At the LAK level, TiNaSe$_{2}$ (#166) (remark: other calculations of this phase find no net moment) shows a magnetic moment per formula unit of 1.00 μB. At the r²SCAN level, FeMnTi$_{2}$ (#225) (remark: doubtful) shows a net moment per formula unit of 0.58 μB. According to HSEsol, rubidium tetraperoxoniobate (#121) has a magnetic moment of 0.00 μB per formula unit. According to r²SCAN, In$_{3}$Cu$_{2}$Ti$_{3}$ (#189) has a magnetic moment per formula unit of 0.95 μB. At the r²SCAN level, Zr$_{2}$Hf$_{5}$Ca$_{3}$N$_{10}$ (#12) shows a net magnetic moment per formula unit of 0.00 μB. According to r²SCAN, 2H-barium nickelate (#194) has a net moment of 0.00 μB per formula unit. At the r²SCAN+rVV10 level, Al$_{3}$BaSi (#107) shows a total spin moment of 0.00 μB per formula unit. According to r²SCAN, BiNb$_{5}$ (#131) has a total spin moment of 0.00 μB/formula unit. According to r²SCAN, calcium nitride bromide (#166) has a net magnetic moment per formula unit of 0.00 μB. According to r²SCANh, Sn$_{15}$MoGe$_{16}$Si$_{31}$As (#1) (remark: the magnetic order is undecided) has a magnetic moment of 3.00 μB/formula unit. According to r²SCAN+rVV10, NbCs$_{3}$Se$_{2}$S$_{2}$ (#42) has a net moment of 0.00 μB/formula unit. According to r²SCAN, SrLi$_{4}$P$_{2}$ (#166) has a magnetic moment of 0.00 μB per formula unit. According to PBEsol, FeCu$_{6}$GeS$_{8}$ (#216) has a total spin moment per formula unit of 2.49 μB. At the HSE06+D3 level, UTeO$_{6}$ (#63) shows a total magnetic moment per formula unit of 0.00 μB. At the AM05 level, VBaO$_{2}$H (#123) (remark: other calculations of this phase find no net moment) shows a net magnetic moment per formula unit of 1.87 μB. At the r²SCAN level, PuFe2Si2 (C2/m) shows a net magnetic moment of 0.00 μB per formula unit. At the LDA level, InCo$_{2}$U (#225) shows a magnetic moment of 0.34 μB per formula unit. According to r²SCAN, NiCoMnTiSb$_{2}$ (#160) (remark: the magnetic order is undecided) has a magnetic moment of 4.00 μB per formula unit. According to r²SCAN+rVV10, HgMg$_{4}$Te$_{5}$ (#186) has a total spin moment of 0.00 μB/formula unit. At the vdW-DF2 level, monoclinic sodium nickelate shows a net moment of 1.0 μB per formula unit. At the r²SCAN level, RhGe$_{2}$ (#64) shows a magnetic moment of 0.00 μB per formula unit. At the r²SCAN+rVV10 level, PtSrBaRb (#156) shows a total spin moment per formula unit of 0.00 μB. According to PBE+U, VGdB$_{4}$ (#55) has a magnetic moment of 7.0 μB per formula unit. According to r²SCAN, ZnLa$_{3}$SrLiSb$_{2}$O$_{12}$ (#146) has a magnetic moment of 0.00 μB/formula unit.